Computed values

According to DFT-PBEsol, La<sub>2</sub>AgSi<sub>3</sub> [P-6m2] has a bulk modulus B<sub>0</sub> of 86 GPa.
According to DFT-r2SCAN, InPt4Dy [#216] has a bulk modulus B<sub>0</sub> of 181 GPa.